DFT results

| Compound | Symmetry | Theory | Result |
|---|---|---|---|
| SrIrO4 | C2/c | r2SCAN shifted to the HSE06 gap | refractive index n (λ → ∞) 2.46; optical dielectric constant 6.04; refractive index at a wavelength of 589 nm 3.39; long-wavelength refractive-index anisotropy 0.268; birefringence at 589 nm 1.032; energy at which direct absorption first reaches 1 per micrometre 1.95 eV |
| Zr4Se5S | C2/m | DFT (r2SCAN) | hyperbolic bandwidth 0.63 eV; mean imaginary dielectric constant ε₂ due to interband transitions at wavelengths of 800 to 2500 nm 7.5 |
| EuBr2 | P4/n | r2SCAN+rVV10 | Pugh's ductility index (B/G) 1.89; P-wave velocity V_P 3.01 km/s; sound velocity v_T (shear mode) 1.68 km/s; v_m 1.87 km/s; Θ_D 178 K; κ_min 0.36 W/(m K) |
| ZrTa2Mo | Immm | DFT (r2SCAN) | resistivity–mean free path product along the worst axis 10.4 ×10⁻¹⁶ Ω m² |